Q: What does r2SCAN give for tetragonal CaMgZn₂Al (No. 119) (under biaxial strain of +1.5% in the (001) plane, other dimensions fixed)?
A: The average nearest-neighbour interatomic distance is 2.721 Å, the shortest Zn–neighbor distance in the first coordination shell is 2.464 Å and the longest Zn–neighbour distance in the first coordination sphere is 2.684 Å.